Simulation summary

compound  symmetry  system  method  result
monoclinic Li3H3I2ClBr3  Cm  +1% (001) biaxial strain  DFT (r2SCAN)  calculated smallest direct gap 4.548 eV
hexagonal BaMgOPo  P63mc  +3% (0001) biaxial strain  HISS+SOC  calculated smallest direct gap 2.172 eV; energy relative to the unstrained cell 13.22 meV/atom; mean in-plane stress, positive in tension 2.396 GPa
orthorhombic Cd4SeTeS2  Amm2  +1.6% (100) biaxial strain  HSE06@PBE  calculated smallest direct gap 0.879 eV
orthorhombic SnGe2 (tin germanide)  Imma  (001) slab, H-capped slab of thickness 9.0 Å  hybrid DFT (HSE06)  calculated smallest direct gap 0.872 eV
orthorhombic Cd2ZnS2Te  Imm2  -  HSE12+SOC  calculated smallest direct gap 1.579 eV; hole mass (harmonic mean over directions) 0.319 m_e
SiS2  P-3m1  on the lattice of SiSe2  HSE06+D3(BJ)  calculated smallest direct gap 2.703 eV; median energy of the optical transitions 7.023 eV
orthorhombic Cu2CdGeS2Se2  Fmm2  -  hybrid DFT (HSE06)  calculated smallest direct gap 1.221 eV
KClF6  R-3m  -  DSH  calculated smallest direct gap 7.149 eV
orthorhombic RbMg3ZnPAs2  Pmm2  -  optB88-vdW  calculated smallest direct gap 1.075 eV
tetragonal Li7O2Cl3  I4/mmm  pressurized to 6 GPa  AM05  calculated smallest direct gap 5.322 eV
rhombohedral TeSeO6  R-3  uniaxial [0001] strain of -1.2%  hybrid DFT (HSE06)  calculated smallest direct gap 2.751 eV
BiZnPTe  R-3m  -  vdW-DF3-opt2  calculated smallest direct gap 0.408 eV